First-principles data

DFT (r2SCAN) run on Y₅GeS₅ in C2/m finished: computed bandgap energy = 0.00 eV
PBEsol+SOC run on MgCd₄Sr in P4/mmm finished: computed bandgap energy = 0.00 eV